Within r²SCAN+rVV10, Ba$_{2}$GeSe in Cmcm is found to have a conventional cell volume of 558.9 Å³ and a number of formula units Z of 4.
B2 GaCo was studied in r2SCAN, where its unit cell volume (2 atoms) equals 22.98 Å³.
Within CHGNet 0.3.0 (machine-learned potential), Ni$_{2}$GeSi in P2$_{1}$/m is found to have a volume of the unit cell of 103.2 Å³, a number of atoms in the cell of 8 and a volume per atom of 12.90 Å³.
Within r2SCAN, Na$_{5}$BO$_{4}$ in I222 is found to have a unit cell volume of 241.2 Å³ and a number of formula units Z of 2.
Co$_{2}$TaB$_{4}$ in Immm was studied in r2SCAN, where its volume of the unit cell (Z = 2) equals 116.8 Å³.
SrLa3Al7Si in R3m was studied in r2SCAN, where its volume of the unit cell (hexagonal axes, 36 atoms) equals 798.8 Å³ and its volume per atom equals 22.19 Å³.
Within r2SCAN, Cu$_{3}$Ir$_{5}$ in P$\bar{6}$m2 is found to have a conventional cell volume of 107.4 Å³, a number of formula units Z of 1 and a volume per atom of 13.42 Å³.
Within rSCAN, ZnBe$_{2}$MgS$_{4}$ in P$\bar{4}$2m is found to have a unit-cell volume of 140.4 Å³ and a number of formula units Z of 1.
SnKAs in P6$_{3}$mc was studied in r²SCAN+rVV10, where its volume of the conventional unit cell equals 185.9 Å³ and its number of formula units Z equals 2.
NaLi$_{2}$Si in I4/mmm was studied in PET-MAD-S 1.6 (machine-learned potential), where its volume of the conventional unit cell (8 atoms) equals 136.9 Å³.
VLuSr$_{2}$O$_{6}$ in Fm$\bar{3}$m was studied in PBE+U, where its unit cell volume equals 532.8 Å³ and its number of atoms in the cell equals 40.
Within PBEsol, ZnPtYCa in F$\bar{4}$3m is found to have a unit cell volume of 335.8 Å³ and a number of atoms in the cell of 16.
ScIr3B in Pbam was studied in r2SCAN, where its volume of the unit cell equals 271.2 Å³ and its number of formula units Z equals 4.
A15 Mo$_{3}$Ge was studied in LDA, where its cell volume V equals 116.1 Å³, its number of formula units Z equals 2 and its volume per atom equals 14.51 Å³.
Within r2SCAN, FeCo4Al in C2/m is found to have a unit cell volume of 137.0 Å³, a number of atoms in the cell of 12 and a volume per atom of 11.42 Å³.
Al$_{2}$YGe$_{2}$ in P$\bar{3}$m1 was studied in r2SCAN, where its unit cell volume (Z = 1) equals 103.3 Å³.
Within BLYP, Eu$_{2}$W$_{3}$O$_{12}$ (europium(III) tungstate) in C2/c is found to have a unit cell volume of 1038 Å³, a number of formula units Z of 4 and a volume per atom of 15.26 Å³.
ZrO2 in P42/nmc was studied in SevenNet-l3i5 (machine-learned potential), where its unit-cell volume (6 atoms) equals 70.47 Å³ and its volume per atom equals 11.74 Å³.
Au$_{4}$Cd$_{3}$Sr in P3m1 was studied in PET-OMAD-S (machine-learned potential), where its cell volume equals 177.2 Å³ and its number of formula units Z equals 1.
HfSi$_{6}$C$_{3}$Ge$_{4}$ in R3m was studied in r2SCAN, where its conventional cell volume (hexagonal axes) equals 715.5 Å³, its number of atoms in the cell equals 42 and its volume per atom equals 17.04 Å³.
In$_{9}$Pb in C2 was studied in MACE-MPA-0 (machine-learned potential), where its volume of the conventional unit cell (Z = 2) equals 558.4 Å³.
PtSeTe in P3m1 was studied in rev-vdW-DF2, where its cell volume (Z = 1) equals 68.03 Å³ and its volume per atom equals 22.68 Å³.
GeCr$_{2}$SiTe$_{6}$ in R3 was studied in r²SCAN+rVV10, where its conventional cell volume (hexagonal axes) equals 844.3 Å³ and its number of formula units Z equals 3.
ThNH in P4$_{2}$/mmc was studied in r²SCAN+rVV10, where its conventional cell volume equals 174.6 Å³ and its number of atoms in the cell equals 12.
Ga$_{2}$AgPSe$_{2}$ in I$\bar{4}$m2 was studied in PET-OMat-S (machine-learned potential), where its unit cell volume (Z = 2) equals 289.2 Å³.
Within PBEsol, stannite CdAg$_{2}$GeSe$_{4}$ in I$\bar{4}$2m is found to have a unit cell volume (16 atoms) of 411.9 Å³.
Within HSE06, In$_{5}$As$_{2}$Sb$_{3}$ in Imm2 is found to have a cell volume of 645.4 Å³, a number of formula units Z of 2 and a volume per atom of 32.27 Å³.
Within r2SCAN, Y$_{3}$O$_{4}$F in C2/m is found to have a conventional cell volume (96 atoms) of 1298 Å³.
VSn2Se6 in P-31m was studied in BEEF-vdW (remark: not the ground state; doubtful), where its unit-cell volume equals 237.8 Å³ and its number of atoms in the cell equals 9.
Within LDA, 1T-stannic selenide is found to have a volume of the conventional unit cell of 74.07 Å³, a number of atoms in the cell of 3 and a volume per atom of 24.69 Å³.
Within PET-OMAD-S (machine-learned potential), GaVO$_{4}$ (gallium orthovanadate) in I$\bar{4}$m2 is found to have a cell volume V of 130.9 Å³, a number of atoms in the cell of 12 and a volume per atom of 10.91 Å³.
NiCo$_{7}$ in Fm$\bar{3}$m was studied in PBEsol, where its unit cell volume equals 331.7 Å³ and its number of formula units Z equals 4.